DFT results

## CsPO₃ (P2₁/c, no. 14)
r2SCAN+SOC results
valence-band spin splitting: 0.00 meV
valence-band spin-splitting strength αv: 0.00 eV Å
spin splitting ΔCB: 0.00 meV
spin-splitting strength α in the conduction band: 0.00 eV Å

## Rb₂AgSrCl₅ (Cmc2₁, no. 36)
r2SCAN+SOC results
valence-band spin splitting: 31 meV
valence-band spin-splitting strength αv: 0.39 eV Å
spin splitting ΔCB: 0.00 meV

## LaYZn₂As₂O₂ (P4mm, no. 99)
r2SCAN+SOC results
valence-band spin splitting: 0.00 meV
spin splitting ΔCB: 0.00 meV

## C14H21NO4 (P-1)
r2SCAN+SOC results
valence-band spin splitting: 0.00 meV
valence-band spin-splitting strength αv: 0.00 eV Å
spin splitting ΔCB: 0.00 meV
spin-splitting strength α in the conduction band: 0.00 eV Å

## CuAl3P2Se2 (P-4m2)
r2SCAN+SOC results
valence-band spin splitting: 1 meV
valence-band spin-splitting strength αv: 0.08 eV Å
spin splitting ΔCB: 0.00 meV

## AgICl₂ (C2/m, no. 12)
r2SCAN+SOC results
valence-band spin splitting: 0.00 meV
valence-band spin-splitting strength αv: 0.00 eV Å
spin splitting ΔCB: 0.00 meV
spin-splitting strength α in the conduction band: 0.00 eV Å

## Cs₂KGaP₂ (Ibam, no. 72)
r2SCAN+SOC results
valence-band spin splitting: 0.00 meV
valence-band spin-splitting strength αv: 0.00 eV Å
spin splitting ΔCB: 0.00 meV
spin-splitting strength α in the conduction band: 0.00 eV Å

## RbLa(NH₂)₄ (C2/c, no. 15)
r2SCAN+SOC results
valence-band spin splitting: 0.00 meV
valence-band spin-splitting strength αv: 0.00 eV Å
spin splitting ΔCB: 0.00 meV
spin-splitting strength α in the conduction band: 0.00 eV Å

## C₇H₁₃N₃O₃ (P-1, no. 2)
r2SCAN+SOC results
valence-band spin splitting: 0.00 meV
valence-band spin-splitting strength αv: 0.00 eV Å
spin splitting ΔCB: 0.00 meV
spin-splitting strength α in the conduction band: 0.00 eV Å

## Rb2Ge2S5 (C2/c)
r2SCAN+SOC results
valence-band spin splitting: 0.00 meV
valence-band spin-splitting strength αv: 0.00 eV Å
spin splitting ΔCB: 0.00 meV
spin-splitting strength α in the conduction band: 0.00 eV Å

## CaAt₂ (P-3m1, no. 164)
r2SCAN+SOC results
valence-band spin splitting: 0.00 meV
valence-band spin-splitting strength αv: 0.00 eV Å
spin splitting ΔCB: 0.00 meV
spin-splitting strength α in the conduction band: 0.00 eV Å

## Tl₂CeO₂F₂ (I4/mmm, no. 139)
r2SCAN+SOC results
valence-band spin splitting: 0.00 meV
valence-band spin-splitting strength αv: 0.00 eV Å
spin splitting ΔCB: 0.00 meV
spin-splitting strength α in the conduction band: 0.00 eV Å

## Sr3Al3TaSi2O14 (P321)
r2SCAN+SOC results
valence-band spin splitting: 0.00 meV
spin splitting ΔCB: 24 meV
spin-splitting strength α in the conduction band: 0.19 eV Å

## Na₂(OH)I (P2₁/m, no. 11)
r2SCAN+SOC results
valence-band spin splitting: 0.00 meV
valence-band spin-splitting strength αv: 0.00 eV Å
spin splitting ΔCB: 0.00 meV
spin-splitting strength α in the conduction band: 0.00 eV Å

## CdSO₃-II
r2SCAN+SOC results
valence-band spin splitting: 0.00 meV
valence-band spin-splitting strength αv: 0.00 eV Å
spin splitting ΔCB: 0.00 meV
spin-splitting strength α in the conduction band: 0.00 eV Å

## Sr2CuAgAs2 (P-6m2)
r2SCAN+SOC results
valence-band spin splitting: 0.00 meV
spin splitting ΔCB: 0.00 meV

## CsLi2(SH)3 (P21/m)
r2SCAN+SOC results
valence-band spin splitting: 0.00 meV
valence-band spin-splitting strength αv: 0.00 eV Å
spin splitting ΔCB: 0.00 meV
spin-splitting strength α in the conduction band: 0.00 eV Å

## C₂H₈AgAsF₆N₂ (Pnma, no. 62)
r2SCAN+SOC results
valence-band spin splitting: 0.00 meV
valence-band spin-splitting strength αv: 0.00 eV Å
spin splitting ΔCB: 0.00 meV
spin-splitting strength α in the conduction band: 0.00 eV Å

## C₉H₁₀O₄ (P2₁, no. 4)
r2SCAN+SOC results
valence-band spin splitting: 0.00 meV
spin splitting ΔCB: 0.00 meV

## RbHg₃F₇ (C2/m, no. 12)
r2SCAN+SOC results
valence-band spin splitting: 0.00 meV
valence-band spin-splitting strength αv: 0.00 eV Å
spin splitting ΔCB: 0.00 meV
spin-splitting strength α in the conduction band: 0.00 eV Å

## Sr₂NI (R-3m, no. 166)
r2SCAN+SOC results
valence-band spin splitting: 0.00 meV
valence-band spin-splitting strength αv: 0.00 eV Å
spin splitting ΔCB: 0.00 meV
spin-splitting strength α in the conduction band: 0.00 eV Å

## Cs₂Ca(TeO₃)₂ (R-3m, no. 166)
r2SCAN+SOC results
valence-band spin splitting: 0.00 meV
valence-band spin-splitting strength αv: 0.00 eV Å
spin splitting ΔCB: 0.00 meV
spin-splitting strength α in the conduction band: 0.00 eV Å

## CdPt3O6 (Cmmm)
r2SCAN+SOC results
valence-band spin splitting: 0.00 meV
valence-band spin-splitting strength αv: 0.00 eV Å
spin splitting ΔCB: 0.00 meV
spin-splitting strength α in the conduction band: 0.00 eV Å

## Ba4Ti11O26 (P1)
r2SCAN+SOC results
valence-band spin splitting: 2 meV
spin splitting ΔCB: 7 meV
spin-splitting strength α in the conduction band: 0.06 eV Å